| crystal | space group | case | method | remark | volume per atom [Å3/atom] |
|---|---|---|---|---|---|
| Cu5 Te1 Y1 | P4/mmm, #123 | - | PET-OMat-S (machine-learned potential) | - | 17.8 |
| C24H30N4NiO2 | P-1 | - | r²SCAN+rVV10 | - | 8.9 |
| Ge1 Sc1 Ti1 | P4/nmm, #129 | - | GGA-PBEsol | - | 18.0 |
| CaLa2TiO6 | R-3 | - | SevenNet-0 (machine-learned potential) | - | 14.0 |
| Cr1 Mo2 N5 W2 | P3m1, #156 | -0.75% uniaxial strain parallel to [0001] | GAM | - | 9.8 |
| Fe2C | Pnnm | - | HSEsol | doubtful | 9.4 |
| C1 N4 Nb3 Ta2 | P3m1, #156 | - | HSE | - | 10.8 |
| ReGe | P213 | - | PET-OMat-S (machine-learned potential) | - | 15.1 |
| HgFeF6 | P-1 | - | r²SCAN+U | - | 14.0 |
| Ac5O4(TeO3)2I3 | C2/m | - | r²SCAN | - | 22.6 |
| Pr1 Sb1 Sc1 | I4/mmm, #139 | - | r²SCAN | - | 28.5 |
| Mo1 Nd3 O7 | P212121, #19 | - | r²SCAN+U | - | 14.3 |